Simulation summary

RbAgC₂ (P4/mmm, no. 123) / DFT-PBEsol / conventional cell volume (Z = 1) 104.6 Å³
SrMg₂Sb₂ (P-3m1, no. 164) / DFT-PBEsol / unit cell volume (5 atoms) 148.5 Å³
Pt2SSeTe2 (R3m) / rVV10 / cell volume (hexagonal axes, 18 atoms) 427.3 Å³
NaPtPb2 (Cmcm) / revTPSS / unit cell volume 395.2 Å³ / number of formula units Z 4
GdHf₁₆Ta(CN₂)₉N₁₈ (P3m1, no. 156) / r2SCANh / unit cell volume (Z = 1) 776.8 Å³
VCu₃ (Fm-3m, no. 225) / MS-PBEl / unit cell volume 190.6 Å³ / number of formula units Z 4 / volume per atom 11.91 Å³
Zr₆Co₄AgAu (I4/mmm, no. 139) / DFT (LDA) / unit cell volume 389.4 Å³ / number of formula units Z 2
KNi2ZnF7 (Imma) / PBE+U / unit cell volume 566.7 Å³ / number of formula units Z 4